Computed values

Within DFT-r2SCAN, trigonal NiIr2 [P-3m1] is found to have an ωp of 6.82 eV, a vF,rms of 4.73 ×10⁵ m/s, a bulk resistivity × electron mean free path of 5.69 ×10⁻¹⁶ Ω m², a smallest principal plasma frequency of 5.54 eV, a Drude plasma energy (maximum over directions) of 7.37 eV and a ρλ along the most favorable axis of 4.88 ×10⁻¹⁶ Ω m². Within DFT-r2SCAN, TiPdAg [P4/nmm] is found to have an ωp of 3.69 eV, a vF,rms of 4.17 ×10⁵ m/s, a bulk resistivity × electron mean free path of 18.2 ×10⁻¹⁶ Ω m², a smallest principal plasma frequency of 2.93 eV, a Drude plasma energy (maximum over directions) of 4.01 eV and a ρλ along the most favorable axis of 16.2 ×10⁻¹⁶ Ω m².